Simulation summary

BaIn₂Sb₄ (Pnma), element: Sb by r2SCAN, with a core hole => average Sb 3d5/2 binding energy (core-hole method) 527.55 eV, span of 3d5/2 XPS binding energies over all antimony sites 0.78 eV